First-principles data

tetragonal Ca5Ge3O [I4/mcm] was studied in DFT-r2SCAN, where its cell volume V (36 atoms) equals 880.6 Å³. Within DFT-r2SCAN, rhombohedral LiTaS3 [R3c] is found to have a cell volume V (hexagonal axes) of 574.6 Å³ and a number of atoms in the cell of 30. Cu3Ti-type Cu3Sn was studied in DFT-r2SCAN, where its cell volume V equals 112.2 Å³ and its number of atoms in the cell equals 8. Within LAK, α-caesium lead chloride is found to have a cell volume V (5 atoms) of 184.6 Å³. rhombohedral ordered Mg0.5Zn1.5Pt3Si [R3m] was studied in DFT-PBEsol, where its cell volume V (hexagonal axes, 36 atoms) equals 553.4 Å³ and its volume per atom equals 15.37 Å³. tetragonal ScTi2InC [P4/mmm] was studied in DFT-r2SCAN, where its cell volume V equals 81.24 Å³, its number of atoms in the cell equals 5 and its volume per atom equals 16.25 Å³. rhombohedral ReSi3P3 [R3m] was studied in DFT-r2SCAN, where its cell volume V (hexagonal axes) equals 398.2 Å³ and its number of formula units Z equals 3. Within EAM (force field), L12 Pd3Fe is found to have a cell volume V of 56.13 Å³, a number of formula units Z of 1 and a volume per atom of 14.03 Å³. Within DFT-PBE, cubic cerium monophosphide [Fm-3m] is found to have a cell volume V of 195.7 Å³ and a number of atoms in the cell of 8. tetragonal VW2GeSi5 [I4mm] was studied in DFT-r2SCAN, where its cell volume V (18 atoms) equals 241.4 Å³. tetragonal RuCoPtRh [P4mm] was studied in SevenNet-0 (machine-learned potential), where its cell volume V equals 57.00 Å³, its number of formula units Z equals 1 and its volume per atom equals 14.25 Å³. orthorhombic ZrSnO4 [Pmma] was studied in AM05, where its cell volume V (Z = 2) equals 247.8 Å³. Within DFT-r2SCAN, orthorhombic La2InGa3Al4 [Amm2] is found to have a cell volume V of 426.1 Å³ and a number of formula units Z of 2. monoclinic ScYAl4N6 [Cm] was studied in DFT-PBEsol, where its cell volume V (Z = 2) equals 286.5 Å³. orthorhombic ordered BaAu2Al0.5Ga0.5Ge [C222] was studied in HSE12s, where its cell volume V equals 466.0 Å³ and its number of atoms in the cell equals 20. cubic Ba3GeO [Pm-3m] was studied in DFT (LDA), where its cell volume V equals 145.2 Å³ and its number of atoms in the cell equals 5. Sr3Fe2NbO9 [P-3m1] was studied in r2SCAN+U, where its cell volume V equals 183.0 Å³ and its number of formula units Z equals 1. Within DFT-r2SCAN, orthorhombic LiLa2ScS5 [Cmc21] is found to have a cell volume V (36 atoms) of 774.4 Å³. rhombohedral SrThCl6 [R-3] was studied in DFT-r2SCAN, where its cell volume V (hexagonal axes, 24 atoms) equals 786.7 Å³. Within DFT-r2SCAN, Y2PtAs2 [P63mc] is found to have a cell volume V (10 atoms) of 222.1 Å³. Cs6V2Br5F7 [P4mm] was studied in r2SCAN+U, where its cell volume V equals 527.2 Å³ and its number of formula units Z equals 1. monoclinic vanadyl selenite [P21/c] was studied in r2SCAN+U, where its cell volume V equals 309.6 Å³ and its number of formula units Z equals 4. Within DFT-r2SCAN, orthorhombic CaPtZn2Ga [Imm2] is found to have a cell volume V of 184.0 Å³ and a number of formula units Z of 2. hexagonal ordered Sn0.5Ge0.5 [P63mc] was studied in DFT-PBE, where its cell volume V (4 atoms) equals 119.9 Å³. hexagonal PbBi [P-6m2] was studied in DFT-r2SCAN, where its cell volume V equals 62.62 Å³, its number of atoms in the cell equals 2 and its volume per atom equals 31.31 Å³. Zr4RuGa [P4/mcc] was studied in PET-OMat-S (machine-learned potential), where its cell volume V (Z = 2) equals 243.8 Å³. Within DFT-PBEsol, Cu6AlGaPtO8 [F-43m] is found to have a cell volume V (Z = 4) of 828.4 Å³. trigonal MgCu3S2Se2 [P3m1] was studied in DFT-PBEsol, where its cell volume V (Z = 1) equals 156.3 Å³ and its volume per atom equals 19.54 Å³. Within DFT-r2SCAN, tetragonal HfSn2GeO8 [I-42m] is found to have a cell volume V (Z = 2) of 261.1 Å³. Within DFT-PBEsol, monoclinic YCI [C2/m] is found to have a cell volume V of 290.4 Å³, a number of atoms in the cell of 12 and a volume per atom of 24.20 Å³. Within DFT-r2SCAN, perovskite yttrium orthoscandate is found to have a cell volume V of 245.0 Å³, a number of atoms in the cell of 20 and a volume per atom of 12.25 Å³. monoclinic Ba3SrC8 [C2] was studied in DFT-HSE06, where its cell volume V equals 535.4 Å³ and its number of formula units Z equals 2.